{"compound": "ordered MgSe0.5S0.5", "space_group": "#115", "system": "temperature: 300, mass of: Mg, mass: 45.0", "method": "Boltzmann equation in PET-MAD, on a structure that the potential relaxed and DFT didn't, with Mg's mass set to 45", "κC/(κP + κC) at T = 300 K (MLIP-based phonon BTE, mass substitution on one element) [%]": 0.36, "4ph share of the total scattering rate of heat-carrying phonons at 300 K (phonon BTE with an ML potential, mass substitution on one element) [%]": 9.9, "phonon MFP at 50% κL accumulation at 300 K from the MLIP-based BTE with the atomic mass of one element modified [nm]": 72.4, "phonon BTE thermal conductivity in the a direction at 300 K from an ML potential with a modified mass for one atomic species [W/mK]": 18.46, "lattice thermal conductivity along the b axis at 300 K from the Boltzmann transport equation using a machine-learning potential with the atomic mass of one element changed [W/mK]": 18.46, "lattice thermal conductivity along the c axis at 300 K (BTE, machine-learning potential) with the atomic mass of one element changed [W/mK]": 15.21}